Formula & Symmetry & Theory & Result \\
\hline
Y5Al4 & C2/m & r²SCAN & ρλ figure of merit along the worst transport axis 41.7 ×10⁻¹⁶ Ω m²; transport spin polarization 45 % \\
Pt13Zn3 & Amm2 & r²SCAN & ρλ figure of merit along the worst transport axis 10.8 ×10⁻¹⁶ Ω m² \\
La-Ir-Al compound La3Ir2Al4 & C2/m & r²SCAN & ρλ figure of merit along the worst transport axis 30.0 ×10⁻¹⁶ Ω m² \\
K8CaTe6 & I-42m & r²SCAN+rVV10 & ρλ figure of merit along the worst transport axis 437 ×10⁻¹⁶ Ω m² \\
Rh-Au-Zn-Ga compound Rh4AuZnGa2 & P4/mmm & r²SCAN & ρλ figure of merit along the worst transport axis 11.2 ×10⁻¹⁶ Ω m² \\
Pd-Ag-Zn compound PdAgZn3 & P21/m & r²SCAN & ρλ figure of merit along the worst transport axis 17.8 ×10⁻¹⁶ Ω m² \\
Nb-Mn-Pt compound NbMnPt6 & P4/mmm & r²SCAN & ρλ figure of merit along the worst transport axis 19.3 ×10⁻¹⁶ Ω m²; transport spin polarization -2 % \\
La2CoRu2 & Immm & r²SCAN & ρλ figure of merit along the worst transport axis 20.2 ×10⁻¹⁶ Ω m²; transport spin polarization -12 % \\
Y-Ni-Be compound YNi3Be2 & P6/mmm & r²SCAN & ρλ figure of merit along the worst transport axis 16.6 ×10⁻¹⁶ Ω m² \\
Sr-Ni-Ga compound Sr3Ni2Ga3 & Cmcm & r²SCAN & ρλ figure of merit along the worst transport axis 77.0 ×10⁻¹⁶ Ω m² \\
FeNiPd4 & Cmmm & r²SCAN & ρλ figure of merit along the worst transport axis 13.6 ×10⁻¹⁶ Ω m²; transport spin polarization 49 % \\
Y-Rh-Au compound Y8RhAu2 & C2/m & r²SCAN & ρλ figure of merit along the worst transport axis 42.2 ×10⁻¹⁶ Ω m²; transport spin polarization 23 % \\
Ce6B2C3Br3 & P2/m & r²SCAN & ρλ figure of merit along the worst transport axis 253 ×10⁻¹⁶ Ω m² \\
barium platinum phosphide BaPtP2 & P2/m & r²SCAN & ρλ figure of merit along the worst transport axis 161 ×10⁻¹⁶ Ω m² \\
Ta-V-Rh compound Ta2VRh & Ama2 & r²SCAN & ρλ figure of merit along the worst transport axis 17.2 ×10⁻¹⁶ Ω m² \\
strontium rhodium indium germanide SrRh4In2Ge4 & I-42m & r²SCAN & ρλ figure of merit along the worst transport axis 127 ×10⁻¹⁶ Ω m² \\
Nd-Au-Sn compound NdAuSn & P63/mmc & r²SCAN & ρλ figure of merit along the worst transport axis 82.2 ×10⁻¹⁶ Ω m² \\
Sr-Ca-Mg compound Sr2Ca3Mg3 & Immm & r²SCAN & ρλ figure of merit along the worst transport axis 48.0 ×10⁻¹⁶ Ω m²; transport spin polarization 11 % \\
BaFe3Ge2 & P63/mmc & r²SCAN & ρλ figure of merit along the worst transport axis 90.6 ×10⁻¹⁶ Ω m² \\
Pt14AuIn & Amm2 & r²SCAN & ρλ figure of merit along the worst transport axis 16.8 ×10⁻¹⁶ Ω m² \\
praseodymium nickel boride PrNi4B & P6/mmm & r²SCAN & ρλ figure of merit along the worst transport axis 29.3 ×10⁻¹⁶ Ω m² \\
calcium magnesium silicide CaMgSi2 & Pnma & r²SCAN & ρλ figure of merit along the worst transport axis 58.0 ×10⁻¹⁶ Ω m² \\
Co-Pd-Pt compound CoPdPt2 & R-3m & r²SCAN & ρλ figure of merit along the worst transport axis 18.7 ×10⁻¹⁶ Ω m²; transport spin polarization 5 % \\
niobium molybdenum silicide Nb4MoSi3 & I4/mcm & r²SCAN & ρλ figure of merit along the worst transport axis 23.4 ×10⁻¹⁶ Ω m² \\
Ba-Pt-Bi compound Ba3Pt2Bi4 & C2/m & r²SCAN+rVV10 & ρλ figure of merit along the worst transport axis 159 ×10⁻¹⁶ Ω m² \\
strontium nickel germanide SrNi2Ge2 & I4/mmm & r²SCAN & ρλ figure of merit along the worst transport axis 15.5 ×10⁻¹⁶ Ω m² \\
strontium calcium lanthanum telluride SrCa2LaTe4 & P2/m & r²SCAN+rVV10 & ρλ figure of merit along the worst transport axis 41.3 ×10⁻¹⁶ Ω m² \\
La-Ag-Ga compound La2AgGa7 & P4mm & r²SCAN & ρλ figure of merit along the worst transport axis 52.4 ×10⁻¹⁶ Ω m² \\
strontium gallium silicide Sr2Ga2Si & C2/m & r²SCAN & ρλ figure of merit along the worst transport axis 110 ×10⁻¹⁶ Ω m² \\
zirconium cobalt selenide Zr7Co2Se2 & Imm2 & r²SCAN & ρλ figure of merit along the worst transport axis 52.3 ×10⁻¹⁶ Ω m² \\
Ag-Au compound Ag2Au & Immm & r²SCAN & ρλ figure of merit along the worst transport axis 10.6 ×10⁻¹⁶ Ω m² \\
Y4SbAsTe2 & P2/m & r²SCAN+rVV10 & ρλ figure of merit along the worst transport axis 27.7 ×10⁻¹⁶ Ω m² \\